First-principles data

DFT-r2SCAN run on Au6Cu5Ni (space group Immm) finished: ε″ (interband, 0.5 eV) = 50, ε″ (interband, 0.75 eV) = 22, ε″ (interband, 1 eV) = 24, ε″ (interband, 1.25 eV) = 22, ε″ (interband, 1.5 eV) = 15, ε″ (interband, 2 eV) = 11
r2SCAN+U run on Co3Mn3Nb2O16 (space group P1) finished: effective density of states in the valence band at room temperature = 2.7e+20 cm^-3, spacing between the uppermost valence band and the next one of like spin = 0.03 eV, absolute energy difference between the majority- and minority-spin VBMs = 0.10 eV